Computed values

We ran r2SCAN on Ge9 Si1 Sn2 (Cm, monoclinic) and found that its volume of the unit cell is 586.0 Å³ and its number of atoms in the cell is 24.
We ran MACE-MPA-0+D3(BJ) (machine-learned potential) on Ga1 Lu1 O3 (R3c, rhombohedral) and found that its volume of the unit cell (hexagonal axes, 30 atoms) is 340.0 Å³.
We ran PBE on Ga1 Li1 S2 (Pmmm, orthorhombic) and found that its volume of the unit cell is 89.86 Å³ and its number of atoms in the cell is 4.
We ran r2SCAN+rVV10 on Ga2 Ge1 Se6 Sn1 (Fdd2, orthorhombic) and found that its volume of the unit cell is 4341 Å³ and its number of formula units Z is 16.
When TaVO5 (Pmc21) is calculated with PET-OMat-S (machine-learned potential) (remark: doubtful: it relaxed to a cell whose proportions differ from the given one's by over 8%), the volume of the unit cell (Z = 2) is 228.9 Å³.
When Bi1 F1 S1 (P63mc, hexagonal) is calculated with r2SCAN+rVV10, the volume of the unit cell is 127.8 Å³ and the number of formula units Z is 2.
When O2 Sn1 (P6222, hexagonal) is calculated with PBE, the volume of the unit cell is 209.4 Å³ and the number of formula units Z is 3.
We ran r2SCAN+rVV10 on Fe2 Ga2 Te5 (Pmmn, orthorhombic) and found that its volume of the unit cell is 516.1 Å³ and its number of atoms in the cell is 18.